## Sr6BiAlB6O18 (space group #148), at 600 K
r²SCAN results
a-axis phonon thermal conductivity κph: 1.0 W/m·K
κph ∥ b: 1.0 W/m·K
c-axis phonon thermal conductivity kph: 1.2 W/m·K

## AlZn3La3 (space group #12)
r²SCAN results
E_form: -0.37 eV/atom

## Pd9ScCa2 (space group #123)
r²SCAN results
Ca 3d partial density of states at the Fermi level per eV per Ca atom: 0.20
Sc 3d partial density of states at the Fermi level per eV per Sc atom: 0.43
Pd 4d partial density of states at the Fermi level per eV per Pd atom: 0.64

## RuHfTe (space group #216)
r²SCAN results
mean Hf Bader volume: 14.9 Å^3
mean Ru Bader volume: 20.6 Å^3
mean Te Bader volume: 25.8 Å^3

## C7H8CuIN2O2 (space group #2)
r2SCAN+rVV10 results
elastic tensor component C44: 16.8 GPa
elastic tensor component C55: 10.2 GPa
elastic tensor component C66: 8.1 GPa
elastic tensor component C14: -0.1 GPa
elastic tensor component C15: -0.4 GPa
elastic tensor component C16: -0.2 GPa

## MoO2 (10-1) (P21/c)/RuAs2 (010) (Pnnm)
r2SCAN+rVV10 results
remark: this method failed a lab check: work of separation
work of separation (WoS): 0.82 J/m²

## NiMgP (space group #62)
r²SCAN results
unscreened free-carrier plasma energy ħω_p: 3.90 eV
lowest principal unscreened plasma frequency: 2.38 eV
lowest plasmon energy: 1.80 eV
transparency bandwidth above the plasmon resonance: 0.00 eV
percentage of solar radiation absorbed by an opaque slab: 53 %
T_lum (film thickness 10 nm): 43 %

## Pt2Re (space group #194), (10-12) slab
r²SCAN results
specific surface energy: 2.23 J/m²

## CuGeAsSe (space group R3m), (0001) surface, ending in As over Ge
r²SCAN results
E_vac − EF: 4.75 eV

## C5H9NO6P2S (space group P-1)
r2SCAN+rVV10 results
calculated bandgap: 3.97 eV

## PtGeS (space group #198)
r2SCAN+rVV10 results
E_form: -0.67 eV/atom

## AgNdSrSe2S (space group #63)
r2SCAN+rVV10 results
remark: 4f levels left out
energy above hull (E_hull): 11 meV per atom
theoretical density: 5.80 g cm⁻³